Calculated properties

lead monotelluride [P6$_3$/mmc, No. 194] by N12 → unit cell volume 138.6 Å³, number of atoms in the cell 4, volume per atom 34.65 Å³
Mg2HfO4 [Imma] by DFT (PBEsol) → unit cell volume (Z = 4) 328.8 Å³
GeNi$_2$Pd$_4$Si$_7$ [Cm, No. 8] by r2SCAN meta-GGA → cell volume 420.1 Å³, number of formula units Z 2
ordered Sr$_{1.75}$Ca$_{0.25}$As [R3m, No. 160] by WC → unit cell volume (hexagonal axes) 1445 Å³, number of atoms in the cell 36